First-principles data

Formula & Symmetry & Method & States at the Fermi level [per eV per atom] \\
\hline
Yb2RuB6 & Pbam & DFT (r2SCAN) & 0.77 \\
FePd8Pt2 & C2/m & DFT (r2SCAN) & 0.98 \\